LuAl3C3 (P63/mmc) was studied in r²SCAN + spin-orbit coupling, where its electronic band gap at the r2SCAN+SOC level equals 0.28 eV.
orthorhombic PdSr₂H₄ (Pnma, orthorhombic) was studied in r²SCAN + spin-orbit coupling, where its electronic band gap at the r2SCAN+SOC level equals 2.07 eV.
C3H5N5 (P21/c) was studied in r²SCAN + spin-orbit coupling, where its electronic band gap at the r2SCAN+SOC level equals 3.85 eV.
cubic AuNa₃O (Pm-3m, cubic) was studied in r²SCAN + spin-orbit coupling, where its electronic band gap at the r2SCAN+SOC level equals 1.31 eV.
Within r²SCAN + spin-orbit coupling, tetragonal MgCaK₂As₂ (P-4m2, tetragonal) is found to have an electronic band gap at the r2SCAN+SOC level of 1.74 eV.
tetragonal TaNaK₂Te₄ (I-42m, tetragonal) was studied in r²SCAN + spin-orbit coupling, where its electronic band gap at the r2SCAN+SOC level equals 1.18 eV.
Within r²SCAN + spin-orbit coupling, tetragonal Ba₄KSb₃O (I4/mcm, tetragonal) is found to have an electronic band gap at the r2SCAN+SOC level of 1.28 eV.
SnGeS2 (P21/m) was studied in r²SCAN + spin-orbit coupling, where its electronic band gap at the r2SCAN+SOC level equals 0.95 eV.
SiBr2Cl2 (C2/c) was studied in r²SCAN + spin-orbit coupling, where its electronic band gap at the r2SCAN+SOC level equals 5.03 eV.
Within r²SCAN + spin-orbit coupling, monoclinic SnIn₂K₂O₆ (C2/m, monoclinic) is found to have an electronic band gap at the r2SCAN+SOC level of 2.91 eV.
monoclinic LaCs₃Br₆ (C2/c, monoclinic) was studied in r²SCAN + spin-orbit coupling, where its electronic band gap at the r2SCAN+SOC level equals 4.27 eV.
triclinic AgSbH₂F₈ (P-1, triclinic) was studied in r²SCAN + spin-orbit coupling, where its electronic band gap at the r2SCAN+SOC level equals 2.85 eV.
Within r²SCAN + spin-orbit coupling, CsMg4P3 (P4/mmm) is found to have an electronic band gap at the r2SCAN+SOC level of 1.72 eV.
Fr3(B12H12)Cl (R-3m) was studied in r²SCAN + spin-orbit coupling, where its electronic band gap at the r2SCAN+SOC level equals 5.25 eV.
monoclinic YRbCl₄ (C2/c, monoclinic) was studied in r²SCAN + spin-orbit coupling, where its electronic band gap at the r2SCAN+SOC level equals 5.03 eV.
Within r²SCAN + spin-orbit coupling, triclinic C₆H₁₂O₆ (P-1, triclinic) is found to have an electronic band gap at the r2SCAN+SOC level of 5.89 eV.
Rb2Pb(SeO4)2 (R-3m) was studied in r²SCAN + spin-orbit coupling, where its electronic band gap at the r2SCAN+SOC level equals 3.92 eV.
monoclinic Be₃As₂O₈ (C2/c, monoclinic) was studied in r²SCAN + spin-orbit coupling, where its electronic band gap at the r2SCAN+SOC level equals 5.12 eV.
C6H4N2S3 (Cc) was studied in r²SCAN + spin-orbit coupling, where its electronic band gap at the r2SCAN+SOC level equals 3.09 eV.
Within r²SCAN + spin-orbit coupling, orthorhombic RuSi₂ (Cmce, orthorhombic) is found to have an electronic band gap at the r2SCAN+SOC level of 0.79 eV.
Within r²SCAN + spin-orbit coupling, monoclinic C₁₅H₁₄O₅ (P2₁, monoclinic) is found to have an electronic band gap at the r2SCAN+SOC level of 3.27 eV.
rhombohedral SnFr₆Cl₈ (R-3, rhombohedral) was studied in r²SCAN + spin-orbit coupling, where its electronic band gap at the r2SCAN+SOC level equals 3.98 eV.
Within r²SCAN + spin-orbit coupling, triclinic C₁₆H₁₈S₂ (P-1, triclinic) is found to have an electronic band gap at the r2SCAN+SOC level of 3.40 eV.
trigonal ordered MgSe₀.₅S₀.₅ (P3m1, trigonal) was studied in r²SCAN + spin-orbit coupling, where its electronic band gap at the r2SCAN+SOC level equals 3.42 eV.